compound	symmetry	method	result
VFr2Se3	Cmcm	r2SCAN+rVV10	abs(m_spin) on V (SOC) 1.13 Bohr magnetons; net spin magnetisation including spin-orbit coupling 1.00 μB per formula unit
Ba2ThUS6	P21/c	r2SCAN+rVV10	abs(m_spin) on U (SOC) 1.76 Bohr magnetons; net spin magnetisation including spin-orbit coupling 1.88 μB per formula unit
Al2AuIr2NiTi2	P-4m2	r2SCAN meta-GGA	abs(m_spin) on Ni (SOC) 0.57 Bohr magnetons; net spin magnetisation including spin-orbit coupling 1.00 μB per formula unit
PaP2O7	P212121	r2SCAN meta-GGA	abs(m_spin) on Pa (SOC) 0.75 Bohr magnetons; net spin magnetisation including spin-orbit coupling 0.94 μB per formula unit
MoInPbF6	P-31c	r2SCAN+U	abs(m_spin) on Mo (SOC) 1.76 Bohr magnetons; net spin magnetisation including spin-orbit coupling 2.99 μB per formula unit
Pt9Mn2As	P4/mmm	r2SCAN meta-GGA	abs(m_spin) on Mn (SOC) 4.11 Bohr magnetons; net spin magnetisation including spin-orbit coupling 9.89 μB per formula unit
PtFeBr6	C2/c	r2SCAN+U+rVV10	abs(m_spin) on Fe (SOC) 3.63 Bohr magnetons
Am6UO12	R-3	r2SCAN meta-GGA	abs(m_spin) on U (SOC) 0.88 Bohr magnetons; abs(m_spin) on Am (SOC) 5.05 Bohr magnetons; net spin magnetisation including spin-orbit coupling 34.94 μB per formula unit
Ac2CuSnO6	C2/m	r2SCAN meta-GGA	abs(m_spin) on Cu (SOC) 0.67 Bohr magnetons
Tl3CeBi2S6	C2/m	r2SCAN+rVV10	abs(m_spin) on Ce (SOC) 0.94 Bohr magnetons; net spin magnetisation including spin-orbit coupling 0.93 μB per formula unit
Pu3CuTl2O12	C2/m	r2SCAN meta-GGA	abs(m_spin) on Cu (SOC) 0.54 Bohr magnetons
Ba2MnPd3Sb4	P-4m2	r2SCAN+rVV10	abs(m_spin) on Mn (SOC) 4.14 Bohr magnetons
Pt2Co	Cmcm	r2SCAN meta-GGA	abs(m_spin) on Co (SOC) 2.23 Bohr magnetons; abs(m_spin) on Pt (SOC) 0.35 Bohr magnetons; net spin magnetisation including spin-orbit coupling 2.80 μB per formula unit
Cm	Fm-3m	r2SCAN meta-GGA	size of the spin moment μ_S per curium atom with spin-orbit interaction included 7.10 Bohr magnetons
Na2K3TeO6	C2/m	r2SCAN meta-GGA	abs(m_spin) on O (SOC) 0.15 Bohr magnetons; net spin magnetisation including spin-orbit coupling 1.00 μB per formula unit
Al6IrFe5	Cmmm	r2SCAN meta-GGA	abs(m_spin) on Ir (SOC) 0.16 Bohr magnetons
GdNi2Sn2	P4/nmm	r2SCAN meta-GGA	abs(m_spin) on Gd (SOC) 7.10 Bohr magnetons
Pt8Ni2Fe	C2/m	r2SCAN meta-GGA	abs(m_spin) on Fe (SOC) 3.48 Bohr magnetons; abs(m_spin) on Ni (SOC) 0.99 Bohr magnetons; abs(m_spin) on Pt (SOC) 0.32 Bohr magnetons; net spin magnetisation including spin-orbit coupling 7.66 μB per formula unit
CeBaTlBr6	P-31c	r2SCAN+U	abs(m_spin) on Ce (SOC) 1.00 Bohr magnetons; net spin magnetisation including spin-orbit coupling 0.99 μB per formula unit
Ti12Al3Sn	Pmmm	r2SCAN meta-GGA	abs(m_spin) on Ti (SOC) 0.79 Bohr magnetons; net spin magnetisation including spin-orbit coupling 14.05 μB per formula unit
CeLi5Te4	Immm	r2SCAN+rVV10	abs(m_spin) on Ce (SOC) 1.03 Bohr magnetons
GaY4Sb	C2/c	r2SCAN meta-GGA	abs(m_spin) on Y (SOC) 0.26 Bohr magnetons; net spin magnetisation including spin-orbit coupling 2.55 μB per formula unit
SnPd9Fe2	P4/mmm	r2SCAN meta-GGA	abs(m_spin) on Fe (SOC) 3.60 Bohr magnetons; net spin magnetisation including spin-orbit coupling 9.10 μB per formula unit
NpS2Br2	C2/m	r2SCAN+rVV10	abs(m_spin) on Np (SOC) 2.85 Bohr magnetons
MoWCa2O6	P2_1/c	r2SCAN+U	abs(m_spin) on W (SOC) 0.41 Bohr magnetons; abs(m_spin) on Mo (SOC) 1.66 Bohr magnetons
Sn2IrCoLa	P4/nmm	r2SCAN meta-GGA	abs(m_spin) on Co (SOC) 1.26 Bohr magnetons
PuInCdCl6	P-31c	r2SCAN+U	abs(m_spin) on Pu (SOC) 4.57 Bohr magnetons; net spin magnetisation including spin-orbit coupling 4.86 μB per formula unit
IrMnGe2	Pmmn	r2SCAN meta-GGA	abs(m_spin) on Mn (SOC) 3.25 Bohr magnetons; net spin magnetisation including spin-orbit coupling 3.18 μB per formula unit
WZrSr2O6	P-1	r2SCAN+U	abs(m_spin) on W (SOC) 0.87 Bohr magnetons
PtIrNi2	R-3m	r2SCAN meta-GGA	abs(m_spin) on Ni (SOC) 0.83 Bohr magnetons; abs(m_spin) on Pt (SOC) 0.18 Bohr magnetons
LiCm2IrO6	P2_1/c	r2SCAN meta-GGA	size of the spin moment μ_S per curium atom with spin-orbit interaction included 6.11 Bohr magnetons; abs(m_spin) on Ir (SOC) 0.65 Bohr magnetons; net spin magnetisation including spin-orbit coupling 11.83 μB per formula unit
NbTl2Br4F2	I4/mmm	r2SCAN+rVV10	abs(m_spin) on Nb (SOC) 0.39 Bohr magnetons